Simulation summary

According to r2SCAN, 237Np Mössbauer spectroscopy of NiSc$_{2}$NpO$_{8}$ (C2/m, monoclinic) has a Np Mössbauer shift δ (w.r.t. NpAl$_{2}$) of -82 mm/s.
At the r2SCAN level, neptunium-237 Mössbauer spectra of Np6PuN12 (R-3, No. 148) shows a Np Mössbauer shift δ (w.r.t. NpAl$_{2}$) of -28 mm/s.
At the r2SCAN level, 237Np Mössbauer spectroscopy of Na$_{2}$Sc$_{2}$NpS$_{6}$ (C2/m, monoclinic) shows a Np Mössbauer shift δ (w.r.t. NpAl$_{2}$) of -5 mm/s.
According to r2SCAN, 237Np Mössbauer spectroscopy of K$_{6}$NpO$_{6}$ (R$\bar{3}$, rhombohedral) has a Np Mössbauer shift δ (w.r.t. NpAl$_{2}$) of -59 mm/s.
At the r2SCAN level, 237Np Mössbauer spectroscopy of CaFe$_{2}$NpO$_{6}$ (P1, triclinic) shows a Np Mössbauer shift δ (w.r.t. NpAl$_{2}$) of -54 mm/s.
At the r2SCAN+rVV10 level, 237Np Mössbauer spectroscopy of K$_{3}$Np$_{2}$PuSe$_{6}$ (C2/m, monoclinic) shows a Np Mössbauer shift δ (w.r.t. NpAl$_{2}$) of 23 mm/s.
According to r2SCAN, 237Np Mössbauer spectroscopy of K$_{3}$NpZr$_{2}$S$_{6}$ (C2/m, monoclinic) has a Np Mössbauer shift δ (w.r.t. NpAl$_{2}$) of 16 mm/s.
According to r2SCAN, the 237Np Mössbauer spectrum of Np2Rh3Ir3 (Pmmm) has a Np Mössbauer shift δ (w.r.t. NpAl$_{2}$) of -32 mm/s.
At the r2SCAN level, 237Np Mössbauer spectroscopy of UNpMnFe (F$\bar{4}$3m, cubic) shows a Np Mössbauer shift δ (w.r.t. NpAl$_{2}$) of -24 mm/s and a Np quadrupole coupling constant of 0.00 mm/s.